Computed values

| Formula | Symmetry | System | experiment | Method | Remark | Result |
|---|---|---|---|---|---|---|
| Pd-Pt-Zn compound Pd2Pt3Zn2 | C2/m | - | - | r2SCAN | - | resistivity times mean free path along worst axis 15.5 ×10⁻¹⁶ Ω m² |
| perovskite gadolinium scandium oxide | - | - | density = 6.638 g/cm³ (perovskite, from unit-cell volume) | r2SCAN | - | shear modulus 88.5 GPa; Young's modulus 228 GPa; Poisson ratio 0.29; density 6.64 g/cm³; hydrostatic bulk modulus 176 GPa; universal anisotropy index 0.09 |
| Ag2SiSe3 | P21/c | holes | - | r²SCAN with spin–orbit coupling | The undoped crystal's own electrons and holes change the coefficient by 10 μV/K or more up to 10¹⁸ per cm³ at 900 K, and the second set's often at heavier doping and lower temperature too. Those values hang on the gap, and on giving electrons and holes the same relaxation time. r2SCAN usually makes a gap too narrow. HSE06 gives these bands a gap of 1.68 eV | Seebeck coefficient at 900 K (doping 1e+18 per cm³) 657 μV/K; Seebeck coefficient at 900 K (doping 1e+19 per cm³) 536 μV/K; Seebeck coefficient at 900 K (doping 1e+20 per cm³) 340 μV/K; Seebeck coefficient at 900 K (doping 1e+21 per cm³) 147 μV/K |
| B-vanadia | - | n-type carriers | - | r²SCAN with spin–orbit coupling | - | highest power factor over relaxation time (300 K) 15 ×10¹⁰ W/(m K² s); highest power factor over relaxation time (600 K) 32 ×10¹⁰ W/(m K² s); highest power factor over relaxation time (900 K) 49 ×10¹⁰ W/(m K² s) |
| Pb3O4 (lead tetroxide) | Pbam | - | - | r2SCAN | - | elastic constant (C11) 54.2 GPa; elastic constant (C12) 13.7 GPa; elastic constant (C13) 14.6 GPa; elastic constant (C22) 103 GPa; elastic constant (C23) 37.0 GPa; elastic constant (C33) 148 GPa |
| magnesium cobalt boride Mg2Co5B4 | Pbam | (120) facet | - | r2SCAN | - | surface energy 2.2 J/m2 |
| Ca2In2S5 | P-3m1 | - | - | r²SCAN+rVV10 | - | gap slope with pressure 56.0 meV/GPa; theoretical gap slope with log volume -2.32 eV; theoretical least direct gap slope with log volume -2.32 eV; hydrostatic bulk modulus 41.4 GPa |
| columbite-type magnesium metavanadate(010) surface | - | outermost layer 2 O, subsurface 2 O, 2 O and MgV2, from the bulk band edges | - | r2SCAN | - | surface ionization energy 8.5 eV |